Computed values

hexagonal BaGa(BO3)F2 (#176) by DFT-r2SCAN -> hole mass (in the ab plane) 2.6 m_e
TaNb2MoS8 (Pmm2), neutral Nb vacancy (site 1 of 2), 24-atom cell, from the pure elements by OFR2 (remark: doubtful: it includes the strain energy of another functional's geometry) -> formation energy 5.8 eV
rhombohedral CaReBr6 (#148) by DFT-HSE06 -> calculated band gap 2.5 eV
Cu5Si2 (C2/m) by DFT-r2SCAN -> density 7.40 g/cm³, energy above competing phases 32 meV/atom, cohesive energy 4.16 eV/atom, states at Fermi level 0.25 per eV per atom
CaZrRuO6 (P-31c) by DFT-r2SCAN -> vibrational free energy (50 K) 63 meV/atom, vibrational free energy (100 K) 61 meV/atom, vibrational free energy (200 K) 50 meV/atom, vibrational free energy (298 K) 33 meV/atom, vibrational free energy (600 K) -59 meV/atom, vibrational free energy (1000 K) -235 meV/atom
monoclinic K3Mo10O30 (#12) by vdW-DF2 -> longitudinal speed of sound 4.82 km/s, transverse speed of sound 2.83 km/s, Debye temperature 349 K; vs measured: K0.30MoO3 (alloy, C2/m): Debye temperature = 320 K (calorimetric, low-temperature specific heat)
monoclinic MgV2S6 (#12), ε_biax = +3% in the (001) plane, all other strains zero by DFT-PBEsol -> energy relative to the unstrained cell 8.587 meV/atom, mean in-plane stress, positive in tension 1.898 GPa
rhombohedral Hf3VZn8 (#160) by DFT-r2SCAN -> sizes of spin moments (with spin-orbit coupling, V) 2.47 μB, net spin moment (with spin-orbit coupling) 1.31 μB per formula unit
cubic Sr6AmO8 (#225) by DFT-HSE06 -> calculated least direct gap 2.70 eV
La6Ge2PS3 (C2/m), neutral La vacancy, site 4i at 0.5 0 0.75, La-rich by r2SCAN+rVV10 -> unrelaxed formation energy 5.33 eV
cubic Tl2CuCrBr6 (#225) by r2SCAN+U+rVV10 shifted to the HSE06 gap -> direct absorption at 589 nm 50 per μm, efficiency of an ideal solar cell 0.5 μm thick by direct absorption 16.0 %
orthorhombic RhC2O5 (#55) by r2SCAN+rVV10 -> density 3.58 g/cm³, energy above competing phases 140 meV/atom, cohesive energy 5.53 eV/atom
monoclinic K3GaTe3 (#14) by r2SCAN+rVV10 -> hole mass (at 4° from c) 1.4 m_e, hole mass (along b) 2.0 m_e, hole mass (at 4° from the normal to the bc plane) 8.1 m_e
non-crystalline Sc–O (40 at.% Sc and 60 at.% O), Yb_Sc defect by DFT-HSE06 (remark: this method failed its lab check; a learned potential made the glass) -> standard deviation over sites of the transition level above valence band (0/-1) 0.19 eV
orthorhombic Zr2NiIr (#38) by DFT-r2SCAN -> field gradient Vzz (Ni) 3.95 ×10²¹ V/m², field gradient's asymmetry (Ni) 0.43, quadrupole coupling size (Ni) 15.5 MHz, highest NQR line (Ni) 7.98 MHz
trigonal Al3NPAs (#156), at 16 gigapascals by DFT-r2SCAN (remark: without LO-TO splitting) -> highest zone-center phonon 767 cm⁻¹
CdPtGeO5 (C2/c), N on O's site, site 8f at 0.11 0.21 0.62, in equilibrium with the phases into which the crystal would decompose by r2SCAN with HSE06 band edges (remark: further charges may be stable) -> formation energy with Fermi level at valence band top (charge -1) 5.03 eV
trigonal Fe2Ni3Ge (#164) by PBEsol+DMFT (remark: doubtful: the cells may differ in a second way, such as a distortion that only some of them made, so their differences needn't come from the stated change) -> largest lasting moment of a d shell in the paramagnet 2.410 μB, largest instantaneous moment of a d shell 2.688 μB
rhombohedral CsAmS2 (#166) by r2SCAN+rVV10 -> quadrupole coupling size (S) 1.69 MHz, highest NQR line (S) 0.846 MHz
GaN, Ta diffusing interstitially, q=+3 by DFT-HSE06 (remark: In r2SCAN a form with the displaced host atom further from the guest, or the host further rearranged, lies up to 0.2 eV below the lowest compact form) -> migration barrier (within the (0 0 1) plane) 1.40 eV
cubic CrMnFeGe (#216) by DFT-r2SCAN -> interband ε2 (3 eV) 22, interband ε2 (5 eV) 8.8
monoclinic CdSn2O2IBr (#8) by r2SCAN+rVV10 -> electron mass (at 9° from a) 0.24 m_e, electron mass (along b) 0.39 m_e, electron mass (at 9° from the normal to the ab plane) 1.5 m_e
Ba2LaTi3O9 (Cmmm) by r2SCAN+U -> field gradient Vzz (Ba) -2.19 ×10²¹ V/m², field gradient's asymmetry (Ba) 0.44, quadrupole coupling size (Ba) 12.5 MHz, highest NQR line (Ba) 6.46 MHz, field gradient Vzz (La) 5.33 ×10²¹ V/m², field gradient's asymmetry (La) 0.39
Ag2PbSnF8 (P2/m) by DFT-r2SCAN -> formation energy -2.1 eV per atom